First-principles data

Al4TiO8 [C2/m], interstitial Al, in the growth that favours it most by r2SCAN with HSE06 band edges (remark: further charges may be stable) => formation energy E_f of the defect with charge +3 for a Fermi level at the top of the valence band -8.51 eV, formation energy E_f of the defect with charge +2 for a Fermi level at the top of the valence band -5.88 eV
La₃AgSiSe₇ [P6₃, no. 173], vacancy on the Si sublattice, in the growth that favours it most by r2SCAN with HSE06 band edges => formation energy E_f of the defect with charge +2 for a Fermi level at the top of the valence band 0.56 eV, formation energy E_f of the defect with charge +1 for a Fermi level at the top of the valence band 1.31 eV, formation energy E_f of the defect with charge 0 for a Fermi level at the top of the valence band 2.10 eV, formation energy E_f of the defect with charge -1 for a Fermi level at the top of the valence band 3.47 eV, formation energy E_f of the defect with charge -2 for a Fermi level at the top of the valence band 4.32 eV, formation energy E_f of the defect with charge -4 for a Fermi level at the top of the valence band 7.65 eV
fergusonite LuNbO4 [C2/c], interstitial Lu, in the growth that favours it most by r2SCAN with HSE06 band edges => formation energy E_f of the defect with charge +3 for a Fermi level at the top of the valence band -5.72 eV, formation energy E_f of the defect with charge +2 for a Fermi level at the top of the valence band -2.30 eV, formation energy E_f of the defect with charge +1 for a Fermi level at the top of the valence band 1.51 eV, formation energy E_f of the defect with charge 0 for a Fermi level at the top of the valence band 5.34 eV
chalcopyrite BeGeN₂, antisite Be on the Ge sublattice, in equilibrium with the phases into which the crystal would decompose by r2SCAN with HSE06 band edges => formation energy E_f of the defect with charge -1 for a Fermi level at the top of the valence band 4.70 eV, formation energy E_f of the defect with charge -2 for a Fermi level at the top of the valence band 6.36 eV
TiO2-II [Pbcn], O vacancy, in the growth that favours it most by r2SCAN with HSE06 band edges (remark: further charges may be stable) => formation energy E_f of the defect with charge +2 for a Fermi level at the top of the valence band -5.20 eV, formation energy E_f of the defect with charge +1 for a Fermi level at the top of the valence band -1.50 eV
smirnite (Bi₂O₂(TeO₃)), F dopant on an O site, site 4c at 0.21 0.25 0.35, in the growth that favours it most by r2SCAN+rVV10 with HSE06 band edges => formation energy E_f of the defect with charge +1 for a Fermi level at the top of the valence band -1.94 eV, formation energy E_f of the defect with charge -1 for a Fermi level at the top of the valence band 3.52 eV
NbSeCl3 [P2/c], S on Cl's site, site 4g at 0.25 0.05 0.8, in the growth that favours it most by r2SCAN+rVV10 with HSE06 band edges => formation energy E_f of the defect with charge +1 for a Fermi level at the top of the valence band 1.53 eV, formation energy E_f of the defect with charge 0 for a Fermi level at the top of the valence band 0.77 eV, formation energy E_f of the defect with charge -1 for a Fermi level at the top of the valence band 1.72 eV
Li₂CN₂ (lithium carbodiimide) [I4/mmm, no. 139], vanadium dopant on a Li site, in the growth that favours it most by r2SCAN with HSE06 band edges => formation energy E_f of the defect with charge +1 for a Fermi level at the top of the valence band 1.21 eV, formation energy E_f of the defect with charge 0 for a Fermi level at the top of the valence band 4.47 eV, formation energy E_f of the defect with charge -1 for a Fermi level at the top of the valence band 8.45 eV, formation energy E_f of the defect with charge -2 for a Fermi level at the top of the valence band 13.29 eV
ordered Mg₀.₅Hg₀.₅S [P3m1, no. 156], Al dopant on a Mg site, in the growth that favours it most by r2SCAN with HSE06 band edges => formation energy E_f of the defect with charge +1 for a Fermi level at the top of the valence band -1.01 eV, formation energy E_f of the defect with charge 0 for a Fermi level at the top of the valence band 0.70 eV
Mg3BiN [Pm-3m], N on Bi's site, in the growth that favours it most by r2SCAN with HSE06 band edges => formation energy E_f of the defect with charge +2 for a Fermi level at the top of the valence band 2.32 eV, formation energy E_f of the defect with charge +1 for a Fermi level at the top of the valence band 2.69 eV, formation energy E_f of the defect with charge 0 for a Fermi level at the top of the valence band 2.79 eV, formation energy E_f of the defect with charge -1 for a Fermi level at the top of the valence band 4.40 eV, formation energy E_f of the defect with charge -2 for a Fermi level at the top of the valence band 6.28 eV
Bi₂Se₃ (bismuth(III) selenide) [C2/m, no. 12], Mg dopant on a Bi site, site 4i at 0.23 0 0.7, in the growth that favours it most by r2SCAN+rVV10 with HSE06 band edges => formation energy E_f of the defect with charge +1 for a Fermi level at the top of the valence band -0.01 eV, formation energy E_f of the defect with charge -1 for a Fermi level at the top of the valence band 1.11 eV
AgGeSiP₃ [Cm, no. 8], O dopant on a P site, site 2a at 0.5 0 0.29, in the growth that favours it most by r2SCAN with HSE06 band edges => formation energy E_f of the defect with charge -1 for a Fermi level at the top of the valence band 1.69 eV
Sr₂Zn₂As₃ [C2/m, no. 12], O dopant on an As site, site 4i at 0.35 0 0.71, in the growth that favours it most by r2SCAN with HSE06 band edges (remark: further charges may be stable) => formation energy E_f of the defect with charge +1 for a Fermi level at the top of the valence band 1.84 eV, formation energy E_f of the defect with charge -1 for a Fermi level at the top of the valence band 3.04 eV
Lu5GaS9 [P-1], N on S's site, site 2i at 0.48 0.33 0.04, in the growth that favours it most by r2SCAN with HSE06 band edges => formation energy E_f of the defect with charge +2 for a Fermi level at the top of the valence band 2.75 eV, formation energy E_f of the defect with charge 0 for a Fermi level at the top of the valence band 3.17 eV, formation energy E_f of the defect with charge -1 for a Fermi level at the top of the valence band 3.50 eV
RbTmO₂ [R3̄m, no. 166], antisite Tm on the Rb sublattice, in the growth that favours it most by r2SCAN with HSE06 band edges (remark: further charges may be stable) => formation energy E_f of the defect with charge +2 for a Fermi level at the top of the valence band -3.64 eV, formation energy E_f of the defect with charge +1 for a Fermi level at the top of the valence band 0.60 eV, formation energy E_f of the defect with charge 0 for a Fermi level at the top of the valence band 5.71 eV
clinoenstatite (magnesium metasilicate) [P2₁/c, no. 14], Li dopant on a Mg site, site 4e at 0.24 0.01 0.46, in the growth that favours it most by r2SCAN with HSE06 band edges (remark: further charges may be stable) => formation energy E_f of the defect with charge 0 for a Fermi level at the top of the valence band 1.17 eV, formation energy E_f of the defect with charge -1 for a Fermi level at the top of the valence band 3.23 eV
SrY₂Si₃O₁₀ [P1̄, no. 2], O self-interstitial, in the growth that favours it most by r2SCAN with HSE06 band edges (remark: further charges may be stable) => formation energy E_f of the defect with charge +1 for a Fermi level at the top of the valence band 1.64 eV, formation energy E_f of the defect with charge 0 for a Fermi level at the top of the valence band 2.92 eV, formation energy E_f of the defect with charge -1 for a Fermi level at the top of the valence band 5.71 eV, formation energy E_f of the defect with charge -2 for a Fermi level at the top of the valence band 8.54 eV
CdGa4Sb4Se [R3m], C on Sb's site, site 3a at 0 0 0.75, in the growth that favours it most by r2SCAN+rVV10 with HSE06 band edges => formation energy E_f of the defect with charge 0 for a Fermi level at the top of the valence band 2.05 eV, formation energy E_f of the defect with charge -1 for a Fermi level at the top of the valence band 2.07 eV
LiNbO3-type lithium tantalate, Ti dopant on a Ta site, in the growth that favours it most by r2SCAN with HSE06 band edges => formation energy E_f of the defect with charge +2 for a Fermi level at the top of the valence band -0.47 eV, formation energy E_f of the defect with charge 0 for a Fermi level at the top of the valence band 2.00 eV, formation energy E_f of the defect with charge -1 for a Fermi level at the top of the valence band 3.02 eV, formation energy E_f of the defect with charge -2 for a Fermi level at the top of the valence band 7.92 eV
4M-yttrium fluoroselenide, Mg dopant on an Y site, site 2e at 0.54 0.25 0.37, in the growth that favours it most by r2SCAN with HSE06 band edges (remark: further charges may be stable) => formation energy E_f of the defect with charge 0 for a Fermi level at the top of the valence band 1.47 eV, formation energy E_f of the defect with charge -1 for a Fermi level at the top of the valence band 1.85 eV
Cd3ZnSe4 [P-43m], Dy on Cd's site, in the growth that favours it most by r2SCAN+rVV10 with HSE06 band edges => formation energy E_f of the defect with charge +1 for a Fermi level at the top of the valence band -0.30 eV, formation energy E_f of the defect with charge 0 for a Fermi level at the top of the valence band 1.38 eV
Ca₄NiO₆ [R3̄c, no. 167], La dopant on a Ca site, site 18e at 0.37 0 0.25, in equilibrium with the phases into which the crystal would decompose by r2SCAN with HSE06 band edges (remark: further charges may be stable) => formation energy E_f of the defect with charge +1 for a Fermi level at the top of the valence band -1.28 eV, formation energy E_f of the defect with charge 0 for a Fermi level at the top of the valence band 0.83 eV
MgGaF₅ [C222₁, no. 20], S dopant on a F site, site 4a at 0.66 0 0, in the growth that favours it most by r2SCAN with HSE06 band edges (remark: further charges may be stable) => formation energy E_f of the defect with charge +3 for a Fermi level at the top of the valence band -5.68 eV, formation energy E_f of the defect with charge +2 for a Fermi level at the top of the valence band -3.70 eV, formation energy E_f of the defect with charge +1 for a Fermi level at the top of the valence band -1.30 eV, formation energy E_f of the defect with charge 0 for a Fermi level at the top of the valence band 2.24 eV, formation energy E_f of the defect with charge -1 for a Fermi level at the top of the valence band 7.54 eV
La₃Mo₄O₁₆F [P1̄, no. 2], vacancy on the La sublattice, site 2i at 0.11 0.16 0.24, in the growth that favours it most by r2SCAN with HSE06 band edges => formation energy E_f of the defect with charge +2 for a Fermi level at the top of the valence band 1.82 eV, formation energy E_f of the defect with charge +1 for a Fermi level at the top of the valence band 2.98 eV, formation energy E_f of the defect with charge 0 for a Fermi level at the top of the valence band 5.19 eV, formation energy E_f of the defect with charge -1 for a Fermi level at the top of the valence band 7.19 eV, formation energy E_f of the defect with charge -3 for a Fermi level at the top of the valence band 11.08 eV